Al5Ru3 (#35)
functional: SOGGA
unit-cell volume (Z = 2): 220.6 Å³

In2FeLi2O5 (#8)
functional: r2SCAN+U
unit-cell volume: 214.4 Å³
number of formula units Z: 2

Sn5Se7 (#12)
functional: PBEsol
unit-cell volume: 624.5 Å³
number of formula units Z: 2

Pb2DyTaO6 (C2/c)
functional: r2SCAN
unit-cell volume (40 atoms): 579.2 Å³

In2Ga3AlSb6 (Pmm2)
functional: PBEsol
unit-cell volume: 367.4 Å³
number of formula units Z: 1

In5N4P (#160)
functional: r2SCAN
unit-cell volume (hexagonal axes, 30 atoms): 521.5 Å³
volume per atom: 17.38 Å³

AlInMg5 (#123)
functional: r2SCAN+D3(BJ)
unit-cell volume (Z = 1): 158.7 Å³

Zn5CdO6 (#156)
functional: PBEsol
unit-cell volume: 148.9 Å³
number of formula units Z: 1